Computed values

HSE06 predicts that AgNiPd<sub>2</sub>O<sub>6</sub> in C2/m, #12 has a largest sphere-integrated Ni moment magnitude of 0.93 Bohr magnetons.
HSE06 predicts that inverse weberite MnGaF<sub>5</sub>·2H<sub>2</sub>O has a largest sphere-integrated Mn moment magnitude of 4.30 Bohr magnetons.
HSE06 predicts that Ba3NiRu2O9 in P63/mmc has a largest sphere-integrated Ni moment magnitude of 1.74 Bohr magnetons, a largest sphere-integrated Ru moment magnitude of 1.51 Bohr magnetons and a largest sphere-integrated O moment magnitude of 0.24 Bohr magnetons.
HSE06 predicts that Cs<sub>2</sub>AgHgF<sub>6</sub> in I4/mmm, #139 has a largest sphere-integrated Ag moment magnitude of 0.59 Bohr magnetons.